Simulation summary

1. CsFe(SeO₄)₂ (C2/m): r2SCAN+U volume of the unit cell 439.0 Å³, number of atoms in the cell 24